Simulation summary

Sr$_{3}$OSe$_{2}$ (No. 164) by SevenNet-l3i5 (machine-learned potential) → ΔH$_{f}$ -2.1 eV atom⁻¹
TiY$_{2}$Si$_{2}$ (No. 127) by r2SCAN meta-GGA → ΔH$_{f}$ -0.8 eV atom⁻¹
Zr$_{2}$CP (No. 166) by r2SCAN meta-GGA → ΔH$_{f}$ -1.2 eV atom⁻¹
C15H9Cl2NO3 (P-1) by r2SCAN+rVV10 → ΔH$_{f}$ -0.1 eV atom⁻¹
UAs2 (P4/nmm) by r2SCAN, corrected for spin-orbit coupling → ΔH$_{f}$ -0.9 eV atom⁻¹; vs experiment: formation enthalpy -251 kJ/mol (298 K)
Lu2Co3Ru (P63/mmc), no spin by r2SCAN meta-GGA → ΔH$_{f}$ -0.1 eV atom⁻¹
Au$_{2}$CdGeTe$_{2}$Se$_{2}$ (No. 5) by r2SCAN+rVV10 → ΔH$_{f}$ -0.2 eV atom⁻¹
beta-Pb3(PO4)2 (R-3m) by r2SCAN+rVV10 → ΔH$_{f}$ -2.1 eV atom⁻¹; vs experiment: Pb3(PO4)2 (hexagonal): formation enthalpy -2595.3 kJ/mol (298 K)